First-principles data

Be2 Cd1 Se3 [Fdd2] | G₀W₀@HSE06 | min. E$_{g}$^dir (G0W0, HSE06 start) 3.98 eV | minimum direct gap minus fundamental gap (G0W0 on HSE06) 0.00 eV